Calculations on Ba8PN3Br4 (R-3m) with r²SCAN+rVV10 yield a number of 5p electrons per barium atom in filled states of 6.0, an occupied Ba 5p band center relative to the valence band maximum of -12.76 eV, a number of 3p electrons per phosphorus atom in filled states of 4.8, an occupied P 3p band center relative to the valence band maximum of -0.79 eV, a number of 2p electrons per nitrogen atom in filled states of 4.8 and an occupied N 2p band center relative to the valence band maximum of -0.41 eV.